We ran r²SCAN+rVV10+SOC on H_{i}^0 in As2 La6 P3 Se1 in P-1, #2 (36-site supercell, all Δμ = 0 relative to the elemental phases) (remark: doubtful: it includes the strain energy of another functional's geometry) and found that its formation energy E_f is 0.16 eV.